Calculated properties

crystal; symmetry; theory; electron mass in the lightest direction [m_e]; electron mass in the heaviest direction [m_e]; electron density of states mass [m_e]; effective density of conduction states at 300 K [per cm³]; hole mass [m_e]; hole mass in the lightest direction [m_e]
Hg2Ge2AsP3; C2; HSE06 + SOC; 0.039; 0.056; 0.045; 2.4e+17; 0.21; 0.11
CaCu3V4O12; R-3; HSE; 0.66; 1.4; 0.76; 1.7e+19; 3.7; 3.5
Ti5TaO12; C2/m; HSE; 0.95; 1.4; 1.4; 4.3e+19; 1.6; 0.89